{"compound": "Pd4W", "space_group": "No. 87", "method": "HSE06 hybrid DFT", "mean atomic volume [Å3/atom]": 14.7}
{"compound": "AlBa5O11Rh2", "space_group": "No. 62", "method": "r2SCAN meta-GGA", "Ba 5p PDOS per atom integrated over occupied states": 5.9, "normalized first moment of the occupied Ba 5p projected density of states about the VBM [eV]": -11.56, "Al 3p PDOS per atom integrated over occupied states": 0.8, "normalized first moment of the occupied Al 3p projected density of states about the VBM [eV]": -3.57, "Rh 4d PDOS per atom integrated over occupied states": 6.8, "normalized first moment of the occupied Rh 4d projected density of states about the VBM [eV]": -3.97}
{"compound": "F6GaY", "space_group": "No. 225", "method": "r2SCAN meta-GGA", "remark": "doubtful", "hole effective mass (harmonic mean over directions) [m₀]": 3.837}
{"compound": "Ga2GeNa2S6", "space_group": "No. 43", "method": "r2SCAN meta-GGA", "powder d_eff [pm/V]": 3.63, "maximum SHG coefficient d for parallel pump and harmonic polarizations [pm/V]": 5.96, "Miller δ [pm/V]": 0.104}